Simulation summary

formula & symmetry & case & functional & remark & result \\
\hline
CuBiIn4 & P4/mmm, No. 123 & - & rVV10 & - & average DOS within approximately ±0.4 eV of the Fermi level 0.425 states/eV per atom \\
TaCr2 & Fd-3m & +0.75% biaxial strain in the (111) plane & DFT-PBEsol & without LO-TO splitting & maximum zone-center phonon frequency (no LO-TO splitting) 416 cm-1 \\